Calculated properties

Calculations on a sheet of HgTeSe2 (C2/m) (1 layer) with rVV10 yield a cleaving energy of 0.6 J m⁻².
Calculations on HfSnSe4 (P2/m, monoclinic) with r2SCAN+rVV10 yield a B_0 of 33 GPa.
With r2SCAN, we obtain for Ni9Be3Si4 (P4/mmm, tetragonal) a B_0 of 221 GPa.
Calculations on Pt2B (P21/c) with r2SCAN yield a Fermi-level density of states of 0.26 per eV per atom.
With HSE06 + SOC, we obtain for electrons in Ba2WO5 (Pnma) a thermopower S with 1e+18 carriers/cm³ at 900 K of -735 μV/K, a thermopower S with 1e+19 carriers/cm³ at 900 K of -537 μV/K, a thermopower S with 1e+20 carriers/cm³ at 900 K of -338 μV/K and a thermopower S with 1e+21 carriers/cm³ at 900 K of -131 μV/K.
Calculations on the olivine-type magnesium thioaluminate (010) surface (terminated by half a plane of AlS2, with MgAlS2 beneath, from the bulk band edges) with HSE06 yield an E_vac − E_VBM of 7.7 eV.
Calculations on Li vacancy in Li2CaGeO4 (I-42m) with r2SCAN with HSE06 band edges (remark: further charges may be stable) yield an unpaired electron count at charge 0 of 1 and an unpaired electron count at charge -1 of 0.00.
Calculations on La4AsP2Te (P2/m, monoclinic) with r2SCAN+rVV10 yield a C44 of 59.2 GPa, a C55 of 59.1 GPa, a C66 of 43.5 GPa, a C15 of -20.8 GPa, a C25 of 21.3 GPa and a C35 of 0.5 GPa.
Calculations on p-type transport in alpha-cristobalite aluminum phosphate with r2SCAN + SOC yield a peak τ-scaled power factor σS²/τ at room temperature of 13 ×10¹⁰ W/(m K² s), a peak τ-scaled power factor σS²/τ at 600 K of 27 ×10¹⁰ W/(m K² s) and a peak τ-scaled power factor σS²/τ at 900 K of 30 ×10¹⁰ W/(m K² s).
Calculations on CuAgZnSiTe4 (I-4, tetragonal) with PET-OMat-S (machine-learned potential) yield a polycrystalline shear modulus in the Voigt-Reuss-Hill approximation of 19.58 GPa, an E_VRH of 51.44 GPa, a maximum zone-centre vibrational frequency of the computational cell of 327.4 1/cm, a mixing enthalpy with respect to I-42m Cu2ZnSiTe4 and I-42m Ag2ZnSiTe4 of 4.370 meV atom⁻¹, a polycrystalline Poisson's ratio ν (Hill average) of 0.314 and an aggregate compressional wave velocity V_P of 3.605 km/s.
With PBEsol, we obtain for Zr4TaC4 (I4/m, tetragonal) an ω_ln of 29.8 meV, a defect-free London length λ_L of 66 nm, an intrinsic coherence length ξ_0 of 102 nm, a superconducting gap anisotropy on the Fermi surface of 82 % and a λ⟨ω²⟩ of 991 meV².
With HSE06, we obtain for Ba2CuO3 (Immm, orthorhombic) an atomic volume of 17 Å3/atom.
Experiment gives MoB (I41/amd) a Young's modulus of 345 GPa (α, 298 K). With r2SCAN, we obtain for MoB (molybdenum monoboride) (I4_1/amd, tetragonal) an electronic density of states near the Fermi level (within about 0.2 eV) of 0.313 states/eV per atom, a polycrystalline shear modulus in the Voigt-Reuss-Hill approximation of 219.2 GPa, an E_VRH of 536.9 GPa, an elastic stiffness constant C11 of 586.5 GPa, an elastic stiffness constant C12 of 198.6 GPa and an elastic stiffness constant C13 of 192.8 GPa.
Calculations on Cr4GeAsN2 (P-6m2, hexagonal) with r2SCAN yield a B_0 of 158 GPa.
With r2SCAN, we obtain for ScMg2Rh (I4/mmm, tetragonal) a reflectance at 450 nm of 49 %, a reflectance at 550 nm of 53 %, a reflectance at 633 nm of 61 % and a reflectance at 650 nm of 62 %.
Calculations on KHSe3 (P-1, triclinic) with HSE06 yield a theoretical bandgap energy of 1.8 eV.
Calculations on TaPd12Au3 (P4/mmm, tetragonal) with r2SCAN yield an atomic volume of 15 Å3/atom.
With r2SCAN, we obtain for La2Au3Ge (Pmm2, orthorhombic) an ω_p of 3.57 eV, a r.m.s. Fermi speed of 4.70 ×10⁵ m/s, an electrical resistivity times electron MFP of 20.2 ×10⁻¹⁶ Ω m², a minimum unscreened plasma frequency of 2.90 eV, a maximum plasma frequency of 4.39 eV and a ρ_0λ along the best axis of 13.5 ×10⁻¹⁶ Ω m².
With r2SCAN, we obtain for Ba2RuO2Se2 (C2/m, monoclinic) (at 600 K) a median speed of the phonons responsible for heat conduction along the hardest heat-flow direction of 1.4 km/s and a median lifetime of heat-carrying phonons along the direction of lowest thermal conductivity of 16 ps.
With r2SCAN shifted to the HSE06 gap, we obtain for CaCuF4 (I4/mcm, tetragonal) a refractive index for 589 nm light polarised normal to the c axis of 1.48 and a n (E ∥ c, λ = 589 nm) of 1.51.
Experimentally, CdAs2 (I4122) has a band gap of 1.0 eV (tetragonal). Calculations on CdAs2 (cadmium diarsenide) (I4_122, tetragonal) with HSE06 yield a theoretical bandgap energy of 0.9 eV.
Calculations on interstitial Sb in SbO2F (Cc) (in equilibrium with the phases into which the crystal would decompose) with r2SCAN with HSE06 band edges (remark: further charges may be stable) yield a formation energy for E_F in the middle of the band gap of 2.02 eV.
With r2SCAN+rVV10 with HSE06 band edges, we obtain for the hexagonal LiPd (10-10)/rock-salt MgO (100) contact (remark: this method failed a lab check: a barrier's change between two metals on one substrate) an n-SBH of 3.30 eV and a p-SBH of 3.40 eV.
Calculations on R-3c InBO3(10-14) on Fm-3m YN(100) with r2SCAN+rVV10 yield a work of separation of 0.87 J m⁻², a shortest nearest-neighbour distance across the interface of 2.31 Å and an interface dipole of 1.29 eV.
With r2SCAN, we obtain for Sc2Nb2O7 (Fd-3m) a D_calc of 5.225 g/cc, a ⟨d_NN⟩ of 2.070 Å, an a of 9.952 Å and an average nearest-neighbor distance at the 6-coordinate Nb site of 2.038 Å.
With r2SCAN, we obtain for LaMg6Ag4 (P-6m2, hexagonal) a minimum magnesium–silver bond distance d_min of 2.74 Å and a minimum lanthanum–magnesium bond distance d_min of 3.53 Å.
Calculations on YCo2NiGa4 (R-3m, rhombohedral) with r2SCAN yield an electric field gradient V_zz at Ni of -1.15 ×10²¹ V/m², a η_Q(Ni) of 0.19, an absolute value of the nuclear quadrupole coupling constant of nickel of 4.52 MHz and a highest-frequency Ni NQR line of 2.27 MHz.
Calculations on CrTi2S6 (C2/m) with r2SCAN+rVV10 yield a saturation magnetic polarisation J_s of 0.16 T and a spin polarization ratio at the Fermi level of 34 %.
Calculations on Cs2AlH3F2 (Amm2, orthorhombic) with HSE06 yield a theoretical bandgap energy of 4.0 eV.
Calculations on Cs2Ce2NpS6 (C2/m) with r2SCAN+rVV10 yield a m_h* (∥ b) of 20 m_e and a hole effective mass along the a axis of 20 m_e.
Calculations on the (14-50) surface of In3VO6 (R-3) (ending in O (out of InO2) over O, InO (out of InO2) and In2O3) with r2SCAN yield a direction-averaged surface stress (tensile positive) of 1.1 N/m.
Calculations on BaScSb (P4/nmm, tetragonal) with r2SCAN+rVV10 yield a net magnetic moment μ of 0.6 μB per atom.